Compound, Space group, Functional, Result
CsHf2Te6Y, Cmc21, r²SCAN+rVV10, cell volume 1662 Å³; number of atoms in the cell 40; volume per atom 41.56 Å³
S2SnZn, P-3m1, WC, conventional cell volume 78.89 Å³; number of atoms in the cell 4; volume per atom 19.72 Å³
bismuth orthoarsenate, P21/m, r²SCAN+rVV10, cell volume V 173.3 Å³; number of atoms in the cell 12
CVZn, C2/m, r2SCAN, unit cell volume 1042 Å³; number of formula units Z 32
BrI3Pb2, P-3m1, LDA, volume of the conventional unit cell 194.6 Å³; number of formula units Z 1
NaAuSe2, C2/m, optPBE-vdW, volume of the conventional unit cell (8 atoms) 214.1 Å³
YGa3B3, R3m, MACE-MPA-0 (machine-learned potential), "volume of the conventional unit cell (hexagonal axes, 21 atoms) 356.9 Å³"
H3MoW2, Cmcm, HSE06, unit cell volume 207.7 Å³; number of atoms in the cell 24; volume per atom 8.656 Å³
WMo2Re5, Cmmm, PBE, conventional cell volume (Z = 2) 246.1 Å³
AlS6Sm3, Cmc21, r2SCAN, cell volume (Z = 4) 961.2 Å³; volume per atom 24.03 Å³
NiPdSi, P-62m, LDA, volume of the unit cell 109.0 Å³; number of formula units Z 3
BrHfO, P4/nmm, r²SCAN+rVV10, unit-cell volume 109.7 Å³; number of atoms in the cell 6
Cu3NiO14V4, P1, MACE-MPA-0 (machine-learned potential), cell volume V (Z = 1) 309.8 Å³; volume per atom 14.08 Å³
MoNb, Cmmm, PBEsol, conventional cell volume (4 atoms) 65.46 Å³; volume per atom 16.36 Å³
rutile-type nickelous fluoride, -, PBEsol, cell volume 65.42 Å³; number of atoms in the cell 6
AlS3Sr2, P2/c, r2SCAN, unit cell volume 307.1 Å³; number of formula units Z 2